DFT results

Formula	Symmetry	Method	Result
F6 Ni1 Pb2	#139	r²SCAN+U	conventional cell volume (18 atoms) 243.9 Å³
CuAu-ordered InGaP2	P-4m2	GFN1-xTB (tight binding)	conventional cell volume 96.26 Å³; number of formula units Z 1
Cl2 I2 Te1 Tl6	#12	r²SCAN+rVV10	conventional cell volume 785.4 Å³; number of formula units Z 2
Pd1 Pt1 Si2	#31	PBE	conventional cell volume (Z = 2) 121.7 Å³; volume per atom 15.21 Å³
As4 Ga3 In2 Sb1	#160	r2SCAN	conventional cell volume (hexagonal axes) 789.3 Å³; number of formula units Z 3
Al1 Ga5 N3 P3	#8	PBEsol	conventional cell volume (24 atoms) 364.5 Å³; volume per atom 15.19 Å³
AuSn2Bi	R-3m	PBEsol	conventional cell volume (hexagonal axes) 325.3 Å³; number of formula units Z 3
Ce1 Sb5	#12	PET-OMat-S (machine-learned potential)	conventional cell volume 334.8 Å³; number of formula units Z 2
In5 Rh1 Y3	#189	r2SCAN	conventional cell volume (Z = 1) 215.5 Å³; volume per atom 23.94 Å³
Al2 Fe9 Zn1	#164	MACE-MPA-0 (machine-learned potential)	conventional cell volume (Z = 1) 143.7 Å³
Al3 Ga1 N4	#6	HSE06	conventional cell volume 85.04 Å³; number of formula units Z 1; volume per atom 10.63 Å³
Cd2 Co1 V1	#123	MACE-MPA-0 (machine-learned potential)	conventional cell volume (4 atoms) 65.68 Å³
Ce1 O4 Sr2	#55	HSE06	conventional cell volume (Z = 2) 227.1 Å³
Cd5 Se2 Te4 Zn1	#8	PBEsol	conventional cell volume (24 atoms) 743.5 Å³; volume per atom 30.98 Å³
Co1 Sn3 Zr5	#193	r2SCAN	conventional cell volume 379.6 Å³; number of formula units Z 2; volume per atom 21.09 Å³
NaTlS2	C2/m	PBEsol	conventional cell volume (8 atoms) 175.2 Å³
Zr3Ni4	I4/mmm	HSE06	conventional cell volume (14 atoms) 217.0 Å³
orthorhombic ZnSiN2	Pna21	PET-OMAD-S (machine-learned potential)	conventional cell volume (16 atoms) 164.3 Å³
Mn1 Se6 Sr2 Ti1	#225	LDA	conventional cell volume (Z = 4) 908.6 Å³; volume per atom 22.71 Å³
Hf3TiWC5	Cm	r2SCAN	conventional cell volume 230.0 Å³; number of formula units Z 2
O6 Re1 U1	#4	r²SCAN+rVV10	conventional cell volume 1059 Å³; number of formula units Z 10
Ba1 Hf1 S3	#62	r²SCAN+rVV10	conventional cell volume (20 atoms) 487.2 Å³
Cs2 Li1 Na1 Te2	#115	PBEsol	conventional cell volume (6 atoms) 220.7 Å³; volume per atom 36.78 Å³
Ag2 Au1 Cu1 Sn2	#164	PET-OMat-S (machine-learned potential)	conventional cell volume 117.5 Å³; number of atoms in the cell 6